Computed values

Q: What does r2SCAN give for TaAl12 [Im-3] (remark: metallic, and in good metals electrons carry most of the heat)?
A: The K/G is 2.97, the longitudinal wave speed cL is 5.65 km/s, the shear wave velocity is 2.73 km/s, the vm is 3.06 km/s, the Debye characteristic temperature is 355 K and the minimum lattice thermal conductivity is 0.93 W/mK.

Q: What does M05-2X give for PbCuLa3S7 [P6_3]?
A: The theoretical lowest direct band-gap energy E_dir is 4.228 eV.